sodium lanthanum selenide NaLaSe2 (space group R-3m) by r2SCAN+rVV10 => electric field gradient V_zz at Na 0.038 ×10²¹ V/m², asymmetry parameter of the electric field gradient at Na 0.00, abs(C_Q) for Na 0.096 MHz, highest Na NQR frequency 0.048 MHz, electric field gradient V_zz at La 3.33 ×10²¹ V/m², asymmetry parameter of the electric field gradient at La 0.00
CaYCu4 (space group Imm2) by DFT (r2SCAN) => electric field gradient V_zz at Ca -0.73 ×10²¹ V/m², asymmetry parameter of the electric field gradient at Ca 0.21, abs(C_Q) for Ca 0.717 MHz, highest Ca NQR frequency 0.153 MHz, electric field gradient V_zz at Y -1.75 ×10²¹ V/m², asymmetry parameter of the electric field gradient at Y 0.87
C6H14Cl2CuN6O4 (space group P21/c) by r2SCAN+rVV10 => electric field gradient V_zz at Cu -6.25 ×10²¹ V/m², asymmetry parameter of the electric field gradient at Cu 0.27, abs(C_Q) for Cu 33.2 MHz, highest Cu NQR frequency 16.8 MHz, electric field gradient V_zz at Cl 10.9 ×10²¹ V/m², asymmetry parameter of the electric field gradient at Cl 0.32
C13H14N2O6S (space group P-1) by r2SCAN+rVV10 => electric field gradient V_zz at S -1.86 ×10²¹ V/m², asymmetry parameter of the electric field gradient at S 0.32, abs(C_Q) for S 3.13 MHz, highest S NQR frequency 1.59 MHz